DFT results

SOGGA gives ZrNb (P4/nmm) a unit cell volume of 78.67 Å³ and a number of atoms in the cell of 4.
r²SCAN gives monoclinic AuCaSr3 (Cm, No. 8) a volume of the conventional unit cell of 854.0 Å³ and a number of atoms in the cell of 20.
r²SCAN predicts that cubic IrIn8O8 (Fm-3m, No. 225) has a conventional cell volume (68 atoms) of 1080 Å³.
r²SCAN+U predicts that cubic VMnK2F6 (Fm-3m, No. 225) has a conventional cell volume (40 atoms) of 576.4 Å³.
r²SCAN+rVV10 gives rhombohedral Sc3CNF2 (R3m, No. 160) a unit cell volume (hexagonal axes) of 253.3 Å³ and a number of atoms in the cell of 21.
r²SCAN predicts that cubic Sn4Cu4HfLu3 (P-43m, No. 215) has a unit cell volume (12 atoms) of 248.4 Å³.
MACE-MPA-0 (machine-learned potential) gives hexagonal Ag5Mg (P-62m, No. 189) a conventional cell volume of 108.9 Å³ and a number of formula units Z of 1.
r²SCAN gives trigonal Sr3OSe2 (P-3m1, No. 164) a cell volume (6 atoms) of 154.8 Å³.
r²SCAN gives ScAu2Zn (Fm-3m) a volume of the unit cell of 278.0 Å³ and a number of atoms in the cell of 16.
r²SCAN predicts that monoclinic NbCuO4 (P2_1/c, No. 14) has a cell volume of 132.8 Å³ and a number of formula units Z of 2.
r²SCAN gives trigonal InZnNi4Hf2 (P-3m1, No. 164) a cell volume V (Z = 1) of 119.1 Å³.
r²SCAN+D4 gives orthorhombic La3NS3 (Pnma, No. 62) a conventional cell volume (Z = 4) of 670.9 Å³.
r²SCAN predicts that Ta2Mn3Au (P63/mmc) has a unit cell volume of 167.0 Å³ and a number of formula units Z of 2.
PET-MAD-S 1.6 (machine-learned potential) gives tetragonal Pb2Ca2SbBiSe (I4mm, No. 107) a volume of the unit cell (14 atoms) of 475.2 Å³.
optPBE-vdW gives monoclinic RbAsS2 (Cc, No. 9) a unit cell volume of 515.8 Å³ and a number of atoms in the cell of 16.
r²SCAN gives tetragonal Zn7Ca3Si5 (I4mm, No. 107) a unit cell volume of 536.4 Å³ and a number of atoms in the cell of 30.
PET-OMAD-S (machine-learned potential) gives cubic Ca4Te3Se (Pm-3m, No. 221) a unit cell volume of 237.8 Å³ and a number of atoms in the cell of 8.
r²SCAN gives cubic Zr2BaCsO6 (Fm-3m, No. 225) a unit cell volume of 613.2 Å³, a number of atoms in the cell of 40 and a volume per atom of 15.33 Å³.
HSE06 gives monoclinic MgP4 (magnesium tetraphosphide) (P2_1/c, No. 14) a conventional cell volume (Z = 2) of 196.1 Å³.
r²SCAN predicts that rhombohedral Ga5P4As (R3m, No. 160) has a volume of the conventional unit cell (hexagonal axes, 30 atoms) of 621.9 Å³ and a volume per atom of 20.73 Å³.
r²SCAN predicts that cubic InRh2Fe (Fm-3m, No. 225) has a volume of the conventional unit cell (Z = 4) of 239.0 Å³ and a volume per atom of 14.94 Å³.
r²SCAN gives hexagonal AlZnZr (P6_3/mmc, No. 194) a volume of the unit cell (Z = 2) of 104.6 Å³.
MACE-MPA-0 (machine-learned potential) gives orthorhombic Na3Ba5Cs4 (Amm2, No. 38) a volume of the unit cell (24 atoms) of 1793 Å³.
r²SCAN+rVV10 predicts that anti-PbCl2-type rubidium sulfide has a unit cell volume (12 atoms) of 409.0 Å³.
GGA-PBEsol gives FeAg2CuO4 (P2/m) a cell volume V of 91.71 Å³, a number of formula units Z of 1 and a volume per atom of 11.46 Å³.
HSE06 predicts that rhombohedral ZnMg3Se2Te2 (R3m, No. 160) has a cell volume V (hexagonal axes) of 691.3 Å³, a number of formula units Z of 3 and a volume per atom of 28.80 Å³.
r²SCAN predicts that cubic Cd3NaO4 (Pm-3m, No. 221) has a conventional cell volume (Z = 1) of 100.0 Å³.
r²SCAN predicts that orthorhombic AlInSrTeSe3 (Aem2, No. 39) has a volume of the conventional unit cell (Z = 4) of 861.3 Å³.
PET-OMAD-S (machine-learned potential) predicts that alpha-CV2 has a unit-cell volume of 127.3 Å³ and a number of atoms in the cell of 12.
MS-B86bl predicts that Ta5W3 (R32) has a unit-cell volume (hexagonal axes, Z = 3) of 416.0 Å³.
r²SCAN+rVV10 gives ScSbS3 (Pnma) a cell volume of 459.4 Å³ and a number of atoms in the cell of 20.
GGA-PBEsol gives MnFeSnF6 (C2) a cell volume V of 262.6 Å³ and a number of formula units Z of 2.